Calculated properties

Calculations on C17H19ClN2Ti (P-1) with r2SCAN+rVV10 yield an energy above hull of 161 meV/atom, a cohesive energy of 4.95 eV/atom and a density of 1.46 g/cm³.
Calculations on monoclinic C4H10N4O2 (#14) with r2SCAN+rVV10 yield an energy above hull of 267 meV/atom, a cohesive energy of 4.19 eV/atom and a density of 1.57 g/cm³.
Calculations on orthorhombic Cl9 K3 Ti2 (#36) with r2SCAN+U+rVV10 yield an energy above hull of 10 meV/atom and a density of 2.43 g/cm³. Experiment gives Cl9 K3 Ti2 (phase not stated) a density of 2.33 g/cm³.
With r2SCAN+rVV10, we obtain for RbCdScSe3 (P21/m) an energy above hull of 41 meV/atom, a cohesive energy of 3.86 eV/atom and a density of 4.67 g/cm³.
With r2SCAN+rVV10, we obtain for trigonal I6 Mg1 Pu1 (#162) an energy above hull of 50 meV/atom, a cohesive energy of 2.89 eV/atom, a density of 5.22 g/cm³ and a formation energy with spin-orbit coupling of -1.119 eV/atom.
Calculations on rhombohedral cesium hexafluoroaluminate (#148) with DFT (r2SCAN) yield an energy above hull of 8 meV/atom, a cohesive energy of 4.50 eV/atom and a density of 4.51 g/cm³.
Calculations on orthorhombic Cr1 Ga2 O8 Pu1 (#65) with r2SCAN+U yield an energy above hull of 137 meV/atom and a density of 7.22 g/cm³.
With r2SCAN+rVV10, we obtain for monoclinic As1 Bi1 Ca4 I2 (#10) an energy above hull of 32 meV/atom, a cohesive energy of 3.66 eV/atom, a density of 4.42 g/cm³ and a formation energy with spin-orbit coupling of -1.477 eV/atom.
Calculations on tetragonal C10H6CaN4O4 (#141) with r2SCAN+rVV10 yield an energy above hull of 218 meV/atom, a cohesive energy of 5.46 eV/atom and a density of 1.77 g/cm³.
With DFT (r2SCAN), we obtain for YScW2N6 (C2/c) an energy above hull of 35 meV/atom, a cohesive energy of 6.43 eV/atom, a density of 6.48 g/cm³ and a formation energy with spin-orbit coupling of -1.142 eV/atom.
Calculations on tetragonal Br4 I2 Rb2 Sn1 (#139) with r2SCAN+rVV10 yield an energy above hull of 13 meV/atom, a cohesive energy of 2.81 eV/atom, a density of 4.40 g/cm³ and a formation energy with spin-orbit coupling of -1.253 eV/atom.
Calculations on rhombohedral S6 Sc1 Y3 (#148) with DFT (r2SCAN) yield an energy above hull of 19 meV/atom, a cohesive energy of 5.75 eV/atom and a density of 3.41 g/cm³.
With r2SCAN+rVV10, we obtain for monoclinic K3 Se3 Zr1 (#12) an energy above hull of 48 meV/atom, a cohesive energy of 3.83 eV/atom and a density of 3.15 g/cm³.
With DFT (r2SCAN), we obtain for monoclinic Cl1 Dy1 O4 W1 (#12) (remark: 4f levels left out) an energy above hull of 0.0 meV/atom, a density of 6.11 g/cm³ and a formation energy with spin-orbit coupling of -2.836 eV/atom.
With r2SCAN+rVV10, we obtain for triclinic Ag1 Bi2 Br8 Rb1 (#2) an energy above hull of 59 meV/atom, a cohesive energy of 2.65 eV/atom, a density of 5.00 g/cm³ and a formation energy with spin-orbit coupling of -0.846 eV/atom.
Calculations on orthorhombic As2 Ba3 O1 (#55) with r2SCAN+rVV10 yield an energy above hull of 0.0 meV/atom, a cohesive energy of 4.45 eV/atom and a density of 5.59 g/cm³.